Task: estimate the hybrid DFT (HSE06) result for Mo2InLaO8 (P-3m1).
Answer: calculated smallest direct gap 4.06 eV and calculated E_g (with SOC) 4.04 eV

Q: What does r2SCAN+rVV10 give for I41/amd BaCu2O2(001) on P21/c Ca3WO6(001)?
A: The work per unit area to separate the interface into two free surfaces is 2.10 J m-2, the smallest cross-interface atomic separation is 1.91 Å and the interface dipole potential is -1.19 eV.

Q: What does hybrid DFT (HSE06) give for SnGeO4 (P2/c)?
A: The formation enthalpy is -1.65 eV atom⁻¹.

Q: What does DFT (r2SCAN) give for CaMg2Ru (Cmcm)?
A: The density of states at the Fermi energy is 0.44 per eV per atom.